Calculated properties

formula & space group & system & functional & remark & result \\
\hline
Bi$_4$Sm$_3$ & P4/nmm & - & r2SCAN+rVV10 & 4f levels left out & calculated bandgap energy 0.0 eV \\
In$_4$Te$_3$ & Pnnm & - & r2SCAN + SOC & The undoped crystal's own electrons and holes change the coefficient by 10 μV/K or more up to 10¹⁸ per cm³ at 600 K and up to 10¹⁹ at 900 K, and the second set's often at heavier doping and lower temperature too. Those values, of which some even have their sign reversed, hang on the gap, and on giving electrons and holes the same relaxation time. r2SCAN usually makes a gap too narrow. HSE06 gives these bands a gap of 0.44 eV & electrical conductivity per relaxation time σ/τ of the undoped material at 300 K 0.0027 ×10¹⁸ per Ω m s; electrical conductivity per relaxation time σ/τ of the undoped material at 600 K 0.14 ×10¹⁸ per Ω m s; electrical conductivity per relaxation time σ/τ of the undoped material at 900 K 0.76 ×10¹⁸ per Ω m s \\
Ba$_3$O$_{12}$Ta$_4$ & Im$\bar{3}$m & neutral Ta-site vacancy, μ_Ta at the Ta-rich limit & DFT-r2SCAN & - & unrelaxed formation energy E$_f$ 8.56 eV; net moment change 0.0 Bohr magnetons \\
Ca$_2$S$_5$Sb$_2$ & P2$_1$/c & antisite Ca on the Sb sublattice, crystallographic site 4e, x/a = 0.38, y/b = 0.66, z/c = 0.95 & r2SCAN+rVV10 with HSE06 band edges & further charges may be stable & transition level ε(+/−) measured from the VBM 0.35 eV; transition level ε(+/−) measured down from the CBM 1.79 eV \\